Simulation summary

When Nd3BeCrS7 in P63 is calculated with r2SCAN and HSE06, the elastic stiffness constant C11 is 108 GPa, the elastic stiffness constant C12 is 30.5 GPa, the elastic stiffness constant C13 is 43.7 GPa, the elastic stiffness constant C33 is 103 GPa and the elastic stiffness constant C44 is 40.7 GPa.